crystal  symmetry  method  result
Rh8Pt3  C2/m  r2SCAN  average QTAIM atomic volume of Rh 13.6 Å³; average QTAIM atomic volume of Pt 15.7 Å³
Ba2Pt3Zn6  P-62m  r2SCAN  average QTAIM atomic volume of Ba 24.5 Å³; average QTAIM atomic volume of Pt 27.1 Å³; average QTAIM atomic volume of Zn 16.7 Å³